DFT results

## La₂ONAt in C2/m, #12
r²SCAN+rVV10 results
principal component of the electric field gradient at the oxygen site: 1.20 ×10²¹ V/m²
ηQ(O): 0.41
O NQCC (absolute value): 0.740 MHz
highest pure quadrupole resonance frequency of oxygen: 0.215 MHz
principal component of the electric field gradient at the nitrogen site: -0.60 ×10²¹ V/m²
ηQ(N): 0.14

## LaAu₂O₄ in C2/c, #15
r²SCAN results
principal component of the electric field gradient at the lanthanum site: -1.79 ×10²¹ V/m²
ηQ(La): 0.47
La NQCC (absolute value): 8.93 MHz
highest pure quadrupole resonance frequency of lanthanum: 1.87 MHz